Calculations on Ni<sub>2</sub>O<sub>6</sub>PbTl<sub>2</sub> (space group C2/m) with r2SCAN+U yield an abs(C<sub>Q</sub>) for Ni of 10.1 MHz and a frequency of the uppermost Ni NQR line of 5.09 MHz.

With r2SCAN+rVV10, we obtain for BrIRh<sub>2</sub>Te<sub>2</sub> (space group Cm) an abs(C<sub>Q</sub>) for Br of 66.2 MHz and a frequency of the uppermost Br NQR line of 33.6 MHz.

With r2SCAN+rVV10, we obtain for Rb2HfBr2F4 (space group I4/mmm) an abs(C<sub>Q</sub>) for Hf of 3841 MHz, a frequency of the uppermost Hf NQR line of 823 MHz, an electric field gradient V<sub>zz</sub> at Br of 12.4 ×10²¹ V/m², an asymmetry parameter of the electric field gradient at Br of 0.00, an abs(C<sub>Q</sub>) for Br of 92.3 MHz and a frequency of the uppermost Br NQR line of 46.2 MHz.

Calculations on CrNiAl2 (space group P4/mmm) with r2SCAN meta-GGA yield an abs(C<sub>Q</sub>) for Ni of 10.9 MHz, a frequency of the uppermost Ni NQR line of 5.44 MHz, an electric field gradient V<sub>zz</sub> at Al of 0.64 ×10²¹ V/m², an asymmetry parameter of the electric field gradient at Al of 0.56, an abs(C<sub>Q</sub>) for Al of 2.26 MHz and a frequency of the uppermost Al NQR line of 0.642 MHz.

Calculations on CsF<sub>6</sub>IrRb<sub>2</sub> (space group Pmmn) with r2SCAN meta-GGA yield an abs(C<sub>Q</sub>) for Rb of 13.8 MHz and a frequency of the uppermost Rb NQR line of 7.05 MHz.

With r2SCAN meta-GGA, we obtain for CuGa<sub>3</sub>Sr<sub>2</sub>Zn<sub>4</sub> (space group P-4m2) an abs(C<sub>Q</sub>) for Cu of 20.9 MHz and a frequency of the uppermost Cu NQR line of 10.4 MHz.

Calculations on Cu<sub>2</sub>MgSe<sub>2</sub> (space group R-3m) with r2SCAN meta-GGA yield an abs(C<sub>Q</sub>) for Mg of 4.51 MHz, a frequency of the uppermost Mg NQR line of 1.35 MHz, an electric field gradient V<sub>zz</sub> at Se of 4.91 ×10²¹ V/m² and an asymmetry parameter of the electric field gradient at Se of 0.00.

With r2SCAN meta-GGA, we obtain for NbSnZr<sub>2</sub> (space group P4/mmm) an abs(C<sub>Q</sub>) for Nb of 56.3 MHz, a frequency of the uppermost Nb NQR line of 9.39 MHz, an electric field gradient V<sub>zz</sub> at Sn of -5.57 ×10²¹ V/m² and an asymmetry parameter of the electric field gradient at Sn of 0.00.

Calculations on Ni2CuSn (space group Pmmn) with r2SCAN meta-GGA yield an abs(C<sub>Q</sub>) for Cu of 4.99 MHz, a frequency of the uppermost Cu NQR line of 2.51 MHz, an electric field gradient V<sub>zz</sub> at Sn of 2.22 ×10²¹ V/m² and an asymmetry parameter of the electric field gradient at Sn of 0.13.

Calculations on Au<sub>8</sub>GaSc<sub>2</sub> (space group Immm) with r2SCAN meta-GGA yield an abs(C<sub>Q</sub>) for Ga of 46.7 MHz and a frequency of the uppermost Ga NQR line of 23.6 MHz.

With r2SCAN meta-GGA, we obtain for Rh<sub>5</sub>Ti<sub>2</sub>V (space group Pbam) an abs(C<sub>Q</sub>) for V of 3.29 MHz and a frequency of the uppermost V NQR line of 0.677 MHz.

With r2SCAN+rVV10, we obtain for NaTaOCl4 (space group C2) an abs(C<sub>Q</sub>) for Ta of 4509 MHz, a frequency of the uppermost Ta NQR line of 966 MHz, an electric field gradient V<sub>zz</sub> at O of -0.87 ×10²¹ V/m², an asymmetry parameter of the electric field gradient at O of 0.63, an abs(C<sub>Q</sub>) for O of 0.542 MHz and a frequency of the uppermost O NQR line of 0.152 MHz.

With r2SCAN+rVV10, we obtain for C<sub>10</sub>H<sub>10</sub>BrClN<sub>2</sub>OS (space group P-1) an abs(C<sub>Q</sub>) for S of 34.1 MHz, a frequency of the uppermost S NQR line of 18.8 MHz, an electric field gradient V<sub>zz</sub> at Br of 73.8 ×10²¹ V/m², an asymmetry parameter of the electric field gradient at Br of 0.07, an abs(C<sub>Q</sub>) for Br of 551 MHz and a frequency of the uppermost Br NQR line of 276 MHz.

Calculations on Cl<sub>6</sub>InSrY (space group P-31c) with r2SCAN+rVV10 yield an abs(C<sub>Q</sub>) for Cl of 7.06 MHz and a frequency of the uppermost Cl NQR line of 3.94 MHz.

With r2SCAN+rVV10, we obtain for As<sub>2</sub>SrZr (space group R-3m) an abs(C<sub>Q</sub>) for Zr of 8.38 MHz, a frequency of the uppermost Zr NQR line of 2.52 MHz, an electric field gradient V<sub>zz</sub> at As of -1.59 ×10²¹ V/m², an asymmetry parameter of the electric field gradient at As of 0.00, an abs(C<sub>Q</sub>) for As of 12.0 MHz and a frequency of the uppermost As NQR line of 5.98 MHz.

Calculations on CaTiV(PO4)3 (space group Cc) with r2SCAN+U yield an abs(C<sub>Q</sub>) for Ti of 1.64 MHz, a frequency of the uppermost Ti NQR line of 0.347 MHz, an electric field gradient V<sub>zz</sub> at V of -7.03 ×10²¹ V/m², an asymmetry parameter of the electric field gradient at V of 0.97, an abs(C<sub>Q</sub>) for V of 8.84 MHz and a frequency of the uppermost V NQR line of 1.70 MHz.